With DFT (LDA), we obtain for hcp germanium a unit-cell volume of 36.33 Å³, a number of atoms in the cell of 2 and a volume per atom of 18.16 Å³.

Calculations on Cu₃Si₂ (space group R3̄m) with DFT (r2SCAN) yield a unit-cell volume (hexagonal axes, 15 atoms) of 183.0 Å³ and a volume per atom of 12.20 Å³.

With DFT (PBEsol), we obtain for Pb₃S₂I₂ (space group C2/m) a unit-cell volume of 472.7 Å³ and a number of atoms in the cell of 14.

Calculations on SrHfIrAl (space group F4̄3m) with PET-OMat-S (machine-learned potential) yield a unit-cell volume of 311.4 Å³ and a number of formula units Z of 4.

Calculations on InPS₄ (space group I4̄) with DFT (PBEsol) yield a unit-cell volume of 285.7 Å³ and a number of formula units Z of 2.

With hybrid DFT (HSE06), we obtain for MgBi₂O₆ (space group C2/m) a unit-cell volume of 244.7 Å³, a number of atoms in the cell of 18 and a volume per atom of 13.59 Å³.

With DFT (PBEsol), we obtain for Cd₃Hg₃S₂Se₄ (space group P3m1) a unit-cell volume of 327.8 Å³ and a number of formula units Z of 1.

Calculations on Ag₂CuVO₄ (space group P1) with r2SCAN+rVV10 yield a unit-cell volume of 104.5 Å³, a number of formula units Z of 1 and a volume per atom of 13.06 Å³.